DFT results

r2SCAN shifted to the HSE06 gap run on ScIn2F5 [#15] finished: RI (long-wavelength limit) = 1.92, optical permittivity ε_opt = 3.70, n(589 nm) = 2.04, double refraction at long wavelengths = 0.274, birefringence at 589 nm = 0.399, Abbe number (ν_d) = 9.5
r2SCAN+U+rVV10 shifted to the HSE06 gap run on Tl3Mn2Br2Cl5 [#139] finished: RI (long-wavelength limit) = 2.03, optical permittivity ε_opt = 4.13, n(589 nm) = 2.09, double refraction at long wavelengths = 0.018, birefringence at 589 nm = 0.020, Abbe number (ν_d) = 23
r2SCAN shifted to the HSE06 gap run on Ba2TaO3N [#63] finished: RI (long-wavelength limit) = 2.27, optical permittivity ε_opt = 5.15, n(589 nm) = 2.43, double refraction at long wavelengths = 0.220, birefringence at 589 nm = 0.486, direct absorption edge (α = 1 μm⁻¹) = 1.98 eV
r2SCAN+rVV10 shifted to the HSE06 gap run on Rb3NaU3S8 [#166] finished: RI (long-wavelength limit) = 2.23, optical permittivity ε_opt = 4.97, n(589 nm) = 2.52, double refraction at long wavelengths = 0.375, birefringence at 589 nm = 0.705, direct absorption edge (α = 1 μm⁻¹) = 2.52 eV
r2SCAN+rVV10 shifted to the HSE06 gap run on Tl6IBr5 [#12] finished: RI (long-wavelength limit) = 2.24, optical permittivity ε_opt = 5.04, n(589 nm) = 2.39, double refraction at long wavelengths = 0.011, birefringence at 589 nm = 0.013, direct absorption edge (α = 1 μm⁻¹) = 2.71 eV
r2SCAN+rVV10 shifted to the HSE06 gap run on Ba3BiP [P21/c] finished: RI (long-wavelength limit) = 3.08, optical permittivity ε_opt = 9.51, n(589 nm) = 3.45, double refraction at long wavelengths = 0.207, birefringence at 589 nm = 0.510, direct absorption edge (α = 1 μm⁻¹) = 1.34 eV
r2SCAN+rVV10 shifted to the HSE06 gap run on C6H10GdN3O11P2 [C2/c] finished: RI (long-wavelength limit) = 1.64, optical permittivity ε_opt = 2.70, n(589 nm) = 1.66, double refraction at long wavelengths = 0.107, birefringence at 589 nm = 0.117, Abbe number (ν_d) = 47
r2SCAN shifted to the HSE06 gap run on KCaAlH6 [#149] finished: RI (long-wavelength limit) = 1.66, optical permittivity ε_opt = 2.76, n(589 nm) = 1.70, double refraction at long wavelengths = 0.041, birefringence at 589 nm = 0.039, Abbe number (ν_d) = 22